- SiTeO₅ [P2₁2₁2₁]: r2SCAN+rVV10 cell volume (28 atoms) 365.7 Å³
- MgSc2SiO6 [R-3]: LDA cell volume (hexagonal axes, 30 atoms) 286.3 Å³, volume per atom 9.542 Å³
- cesium barium cobalt oxide (Cs₂BaCo₂O₆) [C2/m]: r2SCAN+U cell volume 477.4 Å³, number of atoms in the cell 22
- half-Heusler NiYAs: r²SCAN cell volume (Z = 4) 223.1 Å³